SmCd2Pb in No. 123 by r2SCAN+rVV10 (remark: 4f moments left out) → net moment 0.00 μB/formula unit